DFT results

Task: estimate the DFT-r2SCAN result for MnHf2(210) in Fd-3m.
Answer: surface energy 2.12 J/m²